Calculated properties

rhombohedral (CF4)(NOF3) (space group R3m, No. 160), element: N, hole: whole; r2SCAN, with a whole hole; first inflection of the N K edge with a whole hole: 407.2 eV; first peak of the N K edge with a whole hole: 407.6 eV; cross-section at the first peak of the N K edge with a whole hole: 18.866 Mb; tallest peak of the N K edge with a whole hole: 407.6 eV